Computed values

Within PBEsol+DMFT, Sc₃Ru₂PdIn₃(101̄0) [P6̄2m] (6.6 Å film) is found to have an electronic specific-heat coefficient γ of 15.345 mJ/(mol K²). CoNiCu₃ [Imm2] (at 20 GPa) was studied in PBEsol+DMFT, where its electronic specific-heat coefficient γ equals 41.110 mJ/(mol K²). Hf₂IrNi₃ [R3̄m] was studied in PBEsol+DMFT, where its electronic specific-heat coefficient γ equals 11.442 mJ/(mol K²). LaCoCuSi2 [P4/nmm] was studied in PBEsol+DMFT, where its electronic specific-heat coefficient γ equals 8.810 mJ/(mol K²). Y₂ScNi₉ [R3̄m] (at 4.5 GPa) was studied in PBEsol+DMFT, where its electronic specific-heat coefficient γ equals 42.42 mJ/(mol K²). Within PBEsol+DMFT, Hf2V3Co [R-3m] is found to have an electronic specific-heat coefficient γ of 11.562 mJ/(mol K²). ThCr2Si2-type LaCo₂P₂ was studied in PBEsol+DMFT, where its electronic specific-heat coefficient γ equals 24.650 mJ/(mol K²). As measured, it has a Sommerfeld coefficient of 19 mJ/(mol K²) (single crystal, C/T vs T^2 plot). Co₂HfSi₂ [I4/mmm] was studied in PBEsol+DMFT, where its electronic specific-heat coefficient γ equals 7.610 mJ/(mol K²). Within PBEsol+DMFT, Ni₄In₅Sn₃ [P4̄3m] is found to have an electronic specific-heat coefficient γ of 8.09 mJ/(mol K²). Within PBEsol+DMFT, CsCo₂P₂ [I4/mmm] (+1.6% uniaxial strain along [001], other dimensions held) is found to have an electronic specific-heat coefficient γ of 6.935 mJ/(mol K²). Within PBEsol+DMFT, Mo2O2IBr3 [P1] is found to have an electronic specific-heat coefficient γ of 38.056 mJ/(mol K²). Within PBEsol+DMFT, HgHf2Ti [P4/mmm] is found to have an electronic specific-heat coefficient γ of 10.404 mJ/(mol K²). Within PBEsol+DMFT, Ta₂Ti₃C₂N₃ [P3m1] (on the lattice of Ta2Mo3C2N3) is found to have an electronic specific-heat coefficient γ of 21.72 mJ/(mol K²). HfVMo₂N₄ [P3m1] (-0.5% biaxial strain in the (0001) plane) was studied in PBEsol+DMFT, where its electronic specific-heat coefficient γ equals 15.328 mJ/(mol K²). Within PBEsol+DMFT, ZrFe₂OsB₂ [Cmmm] is found to have an electronic specific-heat coefficient γ of 25.740 mJ/(mol K²). NbCoNiAl [F-43m] was studied in PBEsol+DMFT, where its electronic specific-heat coefficient γ equals 18.740 mJ/(mol K²). CoNiPt2 [P-1] was studied in PBEsol+DMFT, where its electronic specific-heat coefficient γ equals 70.80 mJ/(mol K²). Within PBEsol+DMFT, V₃Mn₂ReCo₃Pt₃ [P1̄] (-0.75% biaxial strain in the (100) plane) is found to have an electronic specific-heat coefficient γ of 93.58 mJ/(mol K²). Within PBEsol+DMFT, V4CN3 [P2/m] (on the lattice of Nb4CN3) is found to have an electronic specific-heat coefficient γ of 21.440 mJ/(mol K²). Within PBEsol+DMFT, CsCl-type rhodium aluminide (RhAl) (-2% biaxial strain in the (110) plane) is found to have an electronic specific-heat coefficient γ of 1.190 mJ/(mol K²). Within PBEsol+DMFT, Ni₂Cu [P3̄m1] is found to have an electronic specific-heat coefficient γ of 40.47 mJ/(mol K²). Within PBEsol+DMFT, tetragonal VIr is found to have an electronic specific-heat coefficient γ of 6.678 mJ/(mol K²). Within PBEsol+DMFT, FeB-type titanium monosilicide (TiSi) is found to have an electronic specific-heat coefficient γ of 1.338 mJ/(mol K²). Within PBEsol+DMFT, Rh₃P₂ [P4̄m2] is found to have an electronic specific-heat coefficient γ of 5.685 mJ/(mol K²).